Crystal; Space group; Case; Functional; Remark; Result
H_i at the SiO2/Si(001) interface (interface model with a dimer); -; 1.69×10¹⁴/cm²; HSE06 hybrid DFT; "an idealized interface; this method failed its lab check"; "segregation energy (from the interior of Si) -0.84 eV; potential step from the dopant (rise of SiO2's bands against Si's) -0.16 eV"
orthorhombic uranium osmium boride UOsB4; Cmmm, No. 65; -; r2SCAN meta-GGA; metallic, and in good metals electrons carry most of the heat; "bulk over shear modulus 1.28; longitudinal sound speed 6.35 km/s; transverse sound speed 3.93 km/s; mean sound speed 4.33 km/s; Debye temperature 593 K; minimum lattice thermal conductivity 1.7 W/(m K)"